Calculated properties

Within r2SCAN, melilite-type ZnBa2Ge2O7 (600 K) is found to have a cutoff frequency for 50% of the phonon heat transport in 100 nm grains of 45 cm^-1 and a cutoff frequency for 90% of the phonon heat transport in 100 nm grains of 355 cm^-1.

NbBa2N3 (space group C2/c) (300 K) was studied in r2SCAN, where its cutoff frequency for 50% of the phonon heat transport in 100 nm grains equals 50 cm^-1 and its cutoff frequency for 90% of the phonon heat transport in 100 nm grains equals 345 cm^-1.

Within r2SCAN+U, quadruple perovskite Fe4Cu3ErO12 (300 K) is found to have a cutoff frequency for 50% of the phonon heat transport in 100 nm grains of 166 cm^-1 and a cutoff frequency for 90% of the phonon heat transport in 100 nm grains of 530 cm^-1.

Within r2SCAN, MgPtTeO6 (space group P-31c) (at 600 K) is found to have a cutoff frequency for 50% of the phonon heat transport in 100 nm grains of 106 cm^-1 and a cutoff frequency for 90% of the phonon heat transport in 100 nm grains of 212 cm^-1.